Computed values

BaPt [Fm-3m] | PBE | net moment: 0.00 μB/formula unit
ErNiSb [F-43m, no. 216] | PBE (remark: other calculations of this phase find no net moment) | net moment: 2.83 μB/formula unit
Sc2Zr2NbGa3 [I4/m, no. 87] | PBE | net moment: 0.00 μB/formula unit
SrAgAuGe [Pmm2, no. 25] | r2SCAN | net moment: 0.00 μB/formula unit
Nb2Mo2O11 [C2/m] | r2SCAN+rVV10 | net moment: 0.00 μB/formula unit
SrPd4F12 [Im-3, no. 204] | r2SCAN | net moment: 0.00 μB/formula unit
rubidium hexafluorocobaltate(III) [I4/mmm, no. 139] | PBE (remark: another spin order may be lower) | net moment: 4.0 μB/formula unit
CaLa3Si4 [Amm2] | r2SCAN | net moment: 0.00 μB/formula unit
Ag2HgSnTe4 [I-42m, no. 121] | HSE06 | net moment: 0.00 μB/formula unit
Mn2IrB2 [Cmmm, no. 65] | optB88-vdW (remark: other calculations of this phase find no net moment) | net moment: 5.13 μB/formula unit
K2NiO3 [C2/c, no. 15] | r2SCAN | net moment: 0.00 μB/formula unit
MnCo2Ir2ZnGa2 [P4mm, no. 99] | HISS (remark: another spin order may be lower) | net moment: 7.96 μB/formula unit
FrOsF6 [R-3m] | r2SCAN | net moment: 0.00 μB/formula unit
Nb5TcGe4 [P4/m, no. 83] | r2SCAN (remark: the magnetic order is undecided) | net moment: 0.00 μB/formula unit
Mg5Te4Se [I4/mmm, no. 139] | r2SCAN | net moment: 0.00 μB/formula unit
PbBi2S4 [R-3m] | r2SCAN | net moment: 0.00 μB/formula unit
NiPt [R-3m, no. 166] | r2SCAN | net moment: 1.10 μB/formula unit
LiCu2Si [Fm-3m, no. 225] | PBE | net moment: 0.00 μB/formula unit
antiperovskite trisodium oxybromide | r2SCAN | net moment: 0.00 μB/formula unit
MgHgZn2Te4 [I-4, no. 82] | r2SCAN+rVV10 | net moment: 0.00 μB/formula unit
FeNiB [Ima2, no. 46] | vdW-DF-cx | net moment: 2.10 μB/formula unit
Na2CoNiGe2 [P-4m2] | r2SCAN | net moment: 0.00 μB/formula unit
YGe2Si [Cmcm, no. 63] | r2SCAN+rVV10 | net moment: 0.00 μB/formula unit
SrTiInSi2 [P4/nmm] | r2SCAN (remark: the magnetic order is undecided) | net moment: 0.00 μB/formula unit
Al3VO6 [Pc, no. 7] | PBE | net moment: 2.0 μB/formula unit
Cu2MgBr4 [P-42m, no. 111] | r2SCAN+rVV10 | net moment: 0.00 μB/formula unit
CaRh2Sn2 [P4/nmm] | r2SCAN | net moment: 0.00 μB/formula unit
Sr8Mn2FeN8 [C2/m] | r2SCAN | net moment: 0.00 μB/formula unit
PaNi4As2 [P42/mnm, no. 136] | r2SCAN | net moment: 0.00 μB/formula unit
CuAsTeSe [Pmc21, no. 26] | r2SCAN+rVV10 | net moment: 0.00 μB/formula unit
Mg2PtGe [P63/mmc, no. 194] | r2SCAN+rVV10 | net moment: 0.00 μB/formula unit
La2Pt3Ge5 [Cmc21, no. 36] | r2SCAN | net moment: 0.00 μB/formula unit